compound; space group; method; theoretical band gap [eV]
layered lithium cobalt dioxide; R-3m; hybrid DFT (HSE06); 4.14